Simulation summary

Na2Si (space group P3_121) | r²SCAN | unit cell volume 279.4 Å³ | number of atoms in the cell 9
In3Zn3Pt2PdZr3 (space group Imm2) | GGA-PBEsol | unit cell volume (Z = 2) 419.9 Å³
LiI2 (space group P-1) | GGA-PBEsol | cell volume 215.2 Å³ | number of atoms in the cell 6 | volume per atom 35.87 Å³
cubic HfSnO3 | GGA-PBE | unit-cell volume (5 atoms) 70.25 Å³
PtIrSi (space group F-43m) | vdW-DF3-opt2 | cell volume (Z = 4) 180.6 Å³
Mo4SiCN2 (space group Pmm2) | HSE06 | conventional cell volume 89.05 Å³ | number of formula units Z 1
Y8P3OS4 (space group R-3m) | r²SCAN | volume of the unit cell (hexagonal axes, Z = 3) 1006 Å³
kesterite CZTSe | r²SCAN | unit cell volume (Z = 2) 369.7 Å³
Fe2VAs (space group I4/mmm) | GGA-PBE | unit-cell volume 95.36 Å³ | number of formula units Z 2
ZnHfO3 (space group R3c) | CAM-B3LYP | conventional cell volume (hexagonal axes, Z = 6) 347.1 Å³
YCuSi (space group P4/nmm) | r²SCAN | unit cell volume (6 atoms) 110.0 Å³
YTl2LiCl6 (space group P2_1/c) | r²SCAN+rVV10 | cell volume 522.8 Å³ | number of atoms in the cell 20 | volume per atom 26.14 Å³
AlAgTa2 (space group I4/mmm) | SCAN | conventional cell volume 132.7 Å³ | number of formula units Z 2
vacancy-ordered double perovskite rubidium hexachlorostannate | GGA-PBE | cell volume 1140 Å³ | number of formula units Z 4 | volume per atom 31.66 Å³
Y2C3N6 (space group R-3c) | GGA-PBEsol | conventional cell volume (hexagonal axes) 1057 Å³ | number of formula units Z 6 | volume per atom 16.02 Å³
TiAlBr2Cl4 (space group P-1) | MACE-MPA-0 (machine-learned potential) | unit cell volume 195.0 Å³ | number of formula units Z 1 | volume per atom 24.37 Å³